{"formula": "Pb2ZrSnO6", "sg": "P4mm", "xc": "DFT (LDA)", "volume of the unit cell [Å³]": 137.3, "number of formula units Z": 1, "volume per atom [Å³]": 13.73}
{"formula": "K4Na2Li2TeSe3", "sg": "No. 42", "xc": "DFT (PBEsol)", "volume of the unit cell [Å³]": 1330, "number of atoms in the cell": 48}
{"formula": "Ti15Sn4WO40", "sg": "No. 1", "xc": "r2SCANh", "volume of the unit cell (Z = 1) [Å³]": 643.8}
{"formula": "wulfenite (PbMoO4)", "sg": "I41/a", "xc": "DFT (r2SCAN)", "volume of the unit cell [Å³]": 359.0, "number of atoms in the cell": 24, "volume per atom [Å³]": 14.96}